First-principles data

1. orthorhombic Li₂CrO₂ (space group Immm): r2SCAN+U calculated least direct gap 2.45 eV
2. CeAuSi (space group P-6m2): r²SCAN calculated band gap 0.00 eV
3. orthorhombic VAl₄O₇ (space group Cmcm), neutral interstitial O, 24-atom cell: r2SCAN0 calculated widest gap near the Fermi level 3.912 eV, calculated gap between filled and empty levels 3.912 eV, net spin moment of the cell 4 μB, largest spin moment on one atom 1.661 μB
4. orthorhombic TiIrSi (space group Pnma): r²SCAN nearest neighbours (Ir–Si) 2.38 Å, nearest neighbours (Ti–Si) 2.69 Å
5. tetragonal GdBiO₂I₂ (space group P4mm): HSE calculated band gap 2.59 eV
6. stannite copper cadmium tin selenide (space group I4̄2m), Sn-site Sc, 1 in 4: r²SCAN lattice constant a 5.826 Å, lattice constant c 11.54 Å, mean distance from the doped site to its 4 nearest neighbours 2.571 Å, change in volume per atom -0.309 %
7. cubic ThAl₂ (space group Fd3̄m): r²SCAN colour CIELAB (L*) 86, colour CIELAB (a*) -1, colour CIELAB (b*) 2, colour CIELAB (C*) 3
8. orthorhombic Y₃MgRuIr₂Zn₂ (011) surface (space group Amm2), Mg-terminated, with YRuZn beneath and, on the other side, Ir-terminated, with Y beneath: r²SCAN mean surface energy 1.39 J/m², mean tensile surface stress averaged over directions 1.3 N/m
9. monoclinic sodium silicide (NaSi) (space group C2/c): r²SCAN static dielectric constant 14.3
10. tetragonal VAgAl₂ (space group P4/mmm): r²SCAN wavelength (dip in reflectance) 440 nm, reflectance (dip in reflectance) 47 %
11. amorphous C55Si27N11H7 at 2.098 g/cm³: r2SCAN+rVV10 (remark: a learned potential made the glass) Cahill-Pohl minimum thermal conductivity at 300 K 1.4 W/(m K), Cahill-Pohl minimum thermal conductivity at high temperature 2.0 W/(m K), longitudinal speed of sound 8.89 km/s, transverse speed of sound 5.16 km/s
12. P21/c La2Si2O7(011) on P21/c TaON(100): r2SCAN+rVV10 work of separation 1.08 J/m², shortest distance across 2.06 Å, interface dipole -2.38 eV
13. tetragonal Mg₆ZnCoO₈ (space group P4/mmm): r2SCAN+U mean phonon frequency (Mg) 342 cm-1, mean phonon frequency (Zn) 185 cm-1, mean phonon frequency (Co) 224 cm-1, mean phonon frequency (O) 432 cm-1
14. β-Ga2O3/β-Al0.75Ga1.25O3 on β-Al0.75Ga1.25O3(010): a dielectric-dependent hybrid+SOC (remark: this method failed a lab check: barrier for holes) hole barrier from the first layer into the second -0.032 eV
15. rhombohedral Ni₂As₃ (space group R3̄c): r²SCAN interband ε2 (0.5 eV) 43, interband ε2 (0.75 eV) 62, interband ε2 (1 eV) 61, interband ε2 (1.25 eV) 39, interband ε2 (1.5 eV) 36, interband ε2 (2 eV) 27
16. rhombohedral In₂SnTa₂O₆ (space group R3̄): r2SCAN+rVV10 ratio of the second-greatest to the greatest of the three principal plasma energies 1, share of sunlight that a flat surface absorbs 50 %, transmittance of daylight through a film 10 nm thick 55 %, plasmonic quality −ε1/ε2 at 633 nm 0.57, reflectance at 633 nm 52 %, contrast of the reflectance between polarisations at 633 nm 45 points
17. Sr3BCNCl2 (space group Pnma), at 600 K: r²SCAN frequency below which heat is carried in 100 nm grains (50%) 73 cm-1, frequency below which heat is carried in 100 nm grains (90%) 229 cm-1
18. rhombohedral K₃AuSeS (space group R3c): LDA (remark: doubtful: it includes the strain energy of another functional's geometry) formation energy -0.98 eV/atom
19. CsNa2BO3 (space group Pmmn): r2SCAN shifted to the HSE06 gap refractive index at 589 nm (along a) 1.67, refractive index at 589 nm (along b) 1.65, refractive index at 589 nm (along c) 1.67
20. Pb2PdCl6 (space group P21/c), at 300 K: r2SCAN+rVV10 lattice thermal conductivity 0.63 W/(m K), isotopically pure lattice thermal conductivity 0.63 W/(m K), lattice thermal conductivity in 100 nm grains 0.54 W/(m K), lattice thermal diffusivity 0.40 mm²/s, isochoric heat capacity 1.57 MJ/(m³ K), heat capacity weighted anharmonic linewidth percent of frequency 6.4
21. γ-Ca2SiO4 (space group Pnma), at 600 K: r²SCAN frequency below which heat is carried (50%) 84 cm-1, frequency below which heat is carried (90%) 217 cm-1
22. Rb3LiCo2F9 (space group P-1): HSE calculated band gap 0.32 eV
23. Li3AgLu4Se8 (space group P-3m1): r²SCAN calculated band gap 1.72 eV
24. tetragonal Ba₅Bi₂O₂ (space group P4/mmm): GW (G0W0@r2SCAN) calculated least direct gap 1.07 eV, quasiparticle weight at valence top 0.76, quasiparticle weight at conduction bottom 0.77